DFT-HSE06 predicts that Mo5Pt [Cmmm] has a volume of the unit cell (12 atoms) of 184.4 Å³. r2SCAN+D3(BJ)-ATM predicts that BiAsO4 [I41/a] has a volume of the unit cell (24 atoms) of 301.6 Å³.